DFT results

| Formula | Symmetry | Functional | Remark | Result |
|---|---|---|---|---|
| N1 Ti1 | P-62m, #189 | DFT (LDA) | - | volume of the conventional unit cell (6 atoms) 60.31 Å³ |
| VW2Pd12 | I4/m | DFT-PBEsol | - | volume of the conventional unit cell 431.8 Å³; number of formula units Z 2 |
| Co1 P1 Pd1 | P4/nmm, #129 | DFT-PBEsol | - | volume of the conventional unit cell 72.97 Å³; number of atoms in the cell 6 |
| In1 O4 Sb1 | I41md, #109 | r2SCAN+rVV10 | - | volume of the conventional unit cell 292.1 Å³; number of formula units Z 4 |
| Fe1 Ge1 Li1 Ta1 | F-43m, #216 | DFT-r2SCAN | - | volume of the conventional unit cell (16 atoms) 200.8 Å³ |
| Cd2 Pt1 | Fm-3m, #225 | rSCAN | - | volume of the conventional unit cell (12 atoms) 258.9 Å³ |
| Cd1 Cu1 Mg2 O8 Zn4 | Pm, #6 | SevenNet-0 (machine-learned potential) | - | volume of the conventional unit cell 204.6 Å³; number of atoms in the cell 16 |
| Cl1 Cu1 In1 P1 | I212121, #24 | MACE-MPA-0 (machine-learned potential) | - | volume of the conventional unit cell (16 atoms) 400.7 Å³ |
| Mn2Fe2Ni3 | R3m | PET-OMat-S (machine-learned potential) | - | volume of the conventional unit cell (hexagonal axes) 224.1 Å³; number of atoms in the cell 21 |
| I1 O6 Sr1 Tl1 | P312, #149 | DFT (LDA) | - | volume of the conventional unit cell (9 atoms) 134.3 Å³; volume per atom 14.92 Å³ |
| Co6 Ge4 Pt1 | P3m1, #156 | HSE12 | doubtful | volume of the conventional unit cell 153.4 Å³; number of atoms in the cell 11 |
| Ba3 O9 Sc4 | R-3m, #166 | rigid-ion Morse (force field) | - | volume of the conventional unit cell (hexagonal axes) 700.0 Å³; number of atoms in the cell 48 |